DFT results

| Compound | Space group | System | Functional | Remark | Result |
|---|---|---|---|---|---|
| Li2TlAlSe4 | I-4 | - | r²SCAN+rVV10 | - | elastic shear modulus 15.6 GPa; E-modulus 41.1 GPa; Poisson's ratio ν 0.31; density 4.70 g/cm^3; bulk modulus under hydrostatic loading 36.9 GPa; Ranganathan–Ostoja-Starzewski anisotropy index 1.1 |
| ReGeSb(110) | P4/nmm | - | DFT (PBEsol) | perhaps lowered by a distortion | surface formation energy 0.8 J m⁻² |
| HfAl5 | Cmmm | -1% uniaxial strain along [001] | r2SCAN meta-GGA | - | near-Fermi-level density of states (DOS, window half-width ≈ 0.2 eV) 0.508 states/eV per atom; strain energy Es 0.346 meV atom⁻¹; axial stress under uniaxial loading (tensile positive) -1.025 GPa |
| Fe2PtCu | Pmmn | - | r2SCAN meta-GGA | - | Drude plasma energy ħΩ_p 5.29 eV; rms band velocity at the Fermi level 5.31 ×10⁵ m/s; bulk resistivity × electron mean free path 11.9 ×10⁻¹⁶ Ω m²; min. plasma freq. 5.08 eV; maximum plasma frequency 5.57 eV; ρλ product along the best axis 11.5 ×10⁻¹⁶ Ω m² |